Q: What does r²SCAN+U give for the (010) surface of Cs2Fe(SO4)2·6H2O (space group P21/c) (ending in O over OH)?
A: The surface energy γ is 0.32 J/m^2.